First-principles data

Task: estimate the r2SCAN with spin–orbit coupling result for conduction electrons in L-Mg2NF.
Answer: Seebeck coefficient (1e+18 cm⁻³ doping, 600 K) -434 μV K⁻¹, Seebeck coefficient (1e+19 cm⁻³ doping, 600 K) -241 μV K⁻¹ and Seebeck coefficient (1e+20 cm⁻³ doping, 600 K) -86 μV K⁻¹

Q: What does r2SCAN with spin–orbit coupling give for holes in Li4Ba3Sb4 in Immm (remark: The undoped crystal's own electrons and holes change the coefficient by 10 μV/K or more up to 10²⁰ per cm³ at 300 K, up to 10²⁰ at 600 K and up to 10²⁰ at 900 K, and the second set's often at heavier doping and lower temperature too. Those values, of which some even have their sign reversed, hang on the overlap, and on giving electrons and holes the same relaxation time. r2SCAN can close a real gap. HSE06 gives these bands a gap of 0.02 eV)?
A: The Seebeck coefficient (1e+18 cm⁻³ doping, 600 K) is 4 μV K⁻¹, the Seebeck coefficient (1e+19 cm⁻³ doping, 600 K) is 7 μV K⁻¹, the Seebeck coefficient (1e+20 cm⁻³ doping, 600 K) is 36 μV K⁻¹ and the Seebeck coefficient (1e+21 cm⁻³ doping, 600 K) is 39 μV K⁻¹.

Q: What does HSE06 with spin–orbit coupling give for holes in NaBrO3 (sodium bromate) in P213 (remark: The holes are so heavy that they may hop rather than move in bands, which the calculation assumes)?
A: The Seebeck coefficient (1e+18 cm⁻³ doping, 600 K) is 828 μV K⁻¹, the Seebeck coefficient (1e+19 cm⁻³ doping, 600 K) is 630 μV K⁻¹, the Seebeck coefficient (1e+20 cm⁻³ doping, 600 K) is 431 μV K⁻¹ and the Seebeck coefficient (1e+21 cm⁻³ doping, 600 K) is 228 μV K⁻¹.

Q: What does r2SCAN with spin–orbit coupling give for holes in strontium iridium phosphide (SrIr2P2) in P3221 (remark: The undoped crystal's own electrons and holes change the coefficient by 10 μV/K or more up to 10¹⁸ per cm³ at 300 K, up to 10²⁰ at 600 K and up to 10²⁰ at 900 K, and the second set's often at heavier doping and lower temperature too. Those values, of which some even have their sign reversed, hang on the gap, and on giving electrons and holes the same relaxation time. r2SCAN usually makes a gap too narrow. HSE06 gives these bands a gap of 0.51 eV)?
A: The Seebeck coefficient (1e+18 cm⁻³ doping, 600 K) is -45 μV K⁻¹, the Seebeck coefficient (1e+19 cm⁻³ doping, 600 K) is 35 μV K⁻¹, the Seebeck coefficient (1e+20 cm⁻³ doping, 600 K) is 257 μV K⁻¹ and the Seebeck coefficient (1e+21 cm⁻³ doping, 600 K) is 118 μV K⁻¹.

Task: estimate the r2SCAN with spin–orbit coupling result for holes in BaTi2O5 (barium dititanate) in Pnma (remark: The holes are so heavy that they may hop rather than move in bands, which the calculation assumes).
Answer: Seebeck coefficient (1e+18 cm⁻³ doping, 600 K) 813 μV K⁻¹, Seebeck coefficient (1e+19 cm⁻³ doping, 600 K) 614 μV K⁻¹, Seebeck coefficient (1e+20 cm⁻³ doping, 600 K) 416 μV K⁻¹ and Seebeck coefficient (1e+21 cm⁻³ doping, 600 K) 215 μV K⁻¹

Task: estimate the HSE06 with spin–orbit coupling result for conduction electrons in Ag2HgSiSe4 in I-42m.
Answer: Seebeck coefficient (1e+18 cm⁻³ doping, 600 K) -319 μV K⁻¹, Seebeck coefficient (1e+19 cm⁻³ doping, 600 K) -144 μV K⁻¹ and Seebeck coefficient (1e+20 cm⁻³ doping, 600 K) -52 μV K⁻¹

Task: estimate the r2SCAN with spin–orbit coupling result for holes in intermetallic RuGa3 in P42/mnm (remark: The undoped crystal's own electrons and holes change the coefficient by 10 μV/K or more up to 10¹⁸ per cm³ at 600 K and up to 10¹⁹ at 900 K, and the second set's often at heavier doping and lower temperature too. Those values hang on the gap, and on giving electrons and holes the same relaxation time. HSE06 gives these bands a gap of 0.80 eV).
Answer: Seebeck coefficient (1e+18 cm⁻³ doping, 600 K) 509 μV K⁻¹, Seebeck coefficient (1e+19 cm⁻³ doping, 600 K) 386 μV K⁻¹, Seebeck coefficient (1e+20 cm⁻³ doping, 600 K) 202 μV K⁻¹ and Seebeck coefficient (1e+21 cm⁻³ doping, 600 K) 92 μV K⁻¹

Task: estimate the HSE06 with spin–orbit coupling result for holes in lutetium niobium oxide (Lu3NbO7) in P-1.
Answer: Seebeck coefficient (1e+18 cm⁻³ doping, 600 K) 746 μV K⁻¹, Seebeck coefficient (1e+19 cm⁻³ doping, 600 K) 548 μV K⁻¹, Seebeck coefficient (1e+20 cm⁻³ doping, 600 K) 351 μV K⁻¹ and Seebeck coefficient (1e+21 cm⁻³ doping, 600 K) 164 μV K⁻¹

Task: estimate the r2SCAN with spin–orbit coupling result for electrons in CuPt-ordered GaAlAs2 in R3m.
Answer: Seebeck coefficient (1e+18 cm⁻³ doping, 600 K) -311 μV K⁻¹, Seebeck coefficient (1e+19 cm⁻³ doping, 600 K) -160 μV K⁻¹ and Seebeck coefficient (1e+20 cm⁻³ doping, 600 K) -134 μV K⁻¹

Q: What does HSE06 with spin–orbit coupling give for holes in CuAl3P2Se2 in P-4m2?
A: The Seebeck coefficient (1e+18 cm⁻³ doping, 600 K) is 716 μV K⁻¹, the Seebeck coefficient (1e+19 cm⁻³ doping, 600 K) is 518 μV K⁻¹, the Seebeck coefficient (1e+20 cm⁻³ doping, 600 K) is 324 μV K⁻¹ and the Seebeck coefficient (1e+21 cm⁻³ doping, 600 K) is 147 μV K⁻¹.

Q: What does r2SCAN with spin–orbit coupling give for holes in lanthanum titanium niobium oxide (LaTiNbO6) in C2?
A: The Seebeck coefficient (1e+18 cm⁻³ doping, 600 K) is 802 μV K⁻¹, the Seebeck coefficient (1e+19 cm⁻³ doping, 600 K) is 604 μV K⁻¹, the Seebeck coefficient (1e+20 cm⁻³ doping, 600 K) is 406 μV K⁻¹ and the Seebeck coefficient (1e+21 cm⁻³ doping, 600 K) is 215 μV K⁻¹.

Task: estimate the r2SCAN with spin–orbit coupling result for conduction electrons in monoclinic yttrium oxide in C2/m.
Answer: Seebeck coefficient (1e+18 cm⁻³ doping, 600 K) -628 μV K⁻¹, Seebeck coefficient (1e+19 cm⁻³ doping, 600 K) -430 μV K⁻¹, Seebeck coefficient (1e+20 cm⁻³ doping, 600 K) -241 μV K⁻¹ and Seebeck coefficient (1e+21 cm⁻³ doping, 600 K) -97 μV K⁻¹

Q: What does r2SCAN with spin–orbit coupling give for holes in Mg2ScO2(BO3) in Pbam?
A: The Seebeck coefficient (1e+18 cm⁻³ doping, 600 K) is 773 μV K⁻¹, the Seebeck coefficient (1e+19 cm⁻³ doping, 600 K) is 574 μV K⁻¹, the Seebeck coefficient (1e+20 cm⁻³ doping, 600 K) is 377 μV K⁻¹ and the Seebeck coefficient (1e+21 cm⁻³ doping, 600 K) is 187 μV K⁻¹.

Q: What does HSE06 with spin–orbit coupling give for conduction electrons in HfS3 (hafnium trisulfide) in P21/m?
A: The Seebeck coefficient (1e+18 cm⁻³ doping, 600 K) is -588 μV K⁻¹, the Seebeck coefficient (1e+19 cm⁻³ doping, 600 K) is -390 μV K⁻¹, the Seebeck coefficient (1e+20 cm⁻³ doping, 600 K) is -193 μV K⁻¹ and the Seebeck coefficient (1e+21 cm⁻³ doping, 600 K) is -62 μV K⁻¹.

Task: estimate the HSE06 with spin–orbit coupling result for holes in apatite-type Sr5(PO4)3F (remark: The holes are so heavy that they may hop rather than move in bands, which the calculation assumes).
Answer: Seebeck coefficient (1e+18 cm⁻³ doping, 600 K) 814 μV K⁻¹, Seebeck coefficient (1e+19 cm⁻³ doping, 600 K) 616 μV K⁻¹, Seebeck coefficient (1e+20 cm⁻³ doping, 600 K) 417 μV K⁻¹ and Seebeck coefficient (1e+21 cm⁻³ doping, 600 K) 220 μV K⁻¹

Task: estimate the HSE06 with spin–orbit coupling result for electrons in LuCuO2 in R-3m.
Answer: Seebeck coefficient (1e+18 cm⁻³ doping, 600 K) -638 μV K⁻¹, Seebeck coefficient (1e+19 cm⁻³ doping, 600 K) -442 μV K⁻¹, Seebeck coefficient (1e+20 cm⁻³ doping, 600 K) -258 μV K⁻¹ and Seebeck coefficient (1e+21 cm⁻³ doping, 600 K) -108 μV K⁻¹